FeCuSb (R3m) by r²SCAN => states at Fermi level with spin-orbit coupling 0.50 per eV per atom
Y2AgSn (P21/m) by r²SCAN => states at Fermi level with spin-orbit coupling 0.43 per eV per atom
Ga$_{3}$AuSr$_{2}$ (Pmm2, #25) by r²SCAN => states at Fermi level with spin-orbit coupling 0.29 per eV per atom
Pt$_{4}$Ca$_{2}$Ge$_{3}$P (P-4m2, #115) by r²SCAN => states at Fermi level with spin-orbit coupling 0.45 per eV per atom
Y$_{4}$Sb$_{3}$Te (Pm-3m, #221) by r2SCAN+rVV10 => states at Fermi level with spin-orbit coupling 0.24 per eV per atom
OsRuLa$_{2}$P$_{2}$O$_{2}$ (P-4m2, #115) by r²SCAN => states at Fermi level with spin-orbit coupling 0.21 per eV per atom, cohesive energy with spin-orbit coupling 6.43 eV/atom
UMnBa$_{2}$Te$_{6}$ (I4/m, #87) by r2SCAN+rVV10 => states at Fermi level with spin-orbit coupling 0.16 per eV per atom
BiIn$_{4}$ (Cmce, #64) by r2SCAN+rVV10 => states at Fermi level with spin-orbit coupling 0.46 per eV per atom
CaHf3N4 (P63/mmc) by r²SCAN => states at Fermi level with spin-orbit coupling 0.19 per eV per atom, cohesive energy with spin-orbit coupling 6.76 eV/atom
Np$_{3}$MnK$_{4}$Te$_{8}$ (R-3m, #166) by r2SCAN+rVV10 => states at Fermi level with spin-orbit coupling 0.23 per eV per atom
Sc4IrSb (P21/m) by r²SCAN => states at Fermi level with spin-orbit coupling 0.80 per eV per atom
Mo2Pd3Pt (Pmm2) by r²SCAN => states at Fermi level with spin-orbit coupling 0.66 per eV per atom
PtCaBa$_{3}$ (Pm-3m, #221) by r²SCAN => states at Fermi level with spin-orbit coupling 0.67 per eV per atom
Sn$_{2}$RuY$_{3}$ (Pnma, #62) by r²SCAN => states at Fermi level with spin-orbit coupling 0.64 per eV per atom
Bi2ReO6 (Aea2) by r²SCAN => states at Fermi level with spin-orbit coupling 0.29 per eV per atom
Sc6CoPt5 (Cmmm) by r²SCAN => states at Fermi level with spin-orbit coupling 0.43 per eV per atom, cohesive energy with spin-orbit coupling 5.68 eV/atom